* tetragonal Ce2CoNiN in P4/mmm, No. 123: SevenNet-l3i5 (machine-learned potential) volume of the unit cell (Z = 1) 87.23 Å³
* Bi2InO5 in Pnma: DFT (r2SCAN) conventional cell volume (Z = 4) 475.2 Å³
* Pd2Ge in P4/nmm: r2SCAN-L unit cell volume (Z = 2) 94.92 Å³
* antiperovskite CdCNi3: MACE-MPA-0 (machine-learned potential) volume of the unit cell (Z = 1) 57.34 Å³
* hexagonal BN in P-6m2, No. 187: r2SCAN+D3(BJ) volume of the unit cell 11.64 Å³, number of formula units Z 1, volume per atom 5.822 Å³
* cubic MgY3O in Pm-3m, No. 221: hybrid DFT (HSE06) conventional cell volume (5 atoms) 112.7 Å³
* hexagonal CeNi2Al3 in P6/mmm, No. 191: HSE06+D3 conventional cell volume (Z = 1) 94.56 Å³
* orthorhombic MnO in Cmc21, No. 36: hybrid DFT (HSE06) (remark: doubtful: it relaxed to a cell whose proportions differ from the given one's by over 8%) cell volume V 105.5 Å³, number of atoms in the cell 8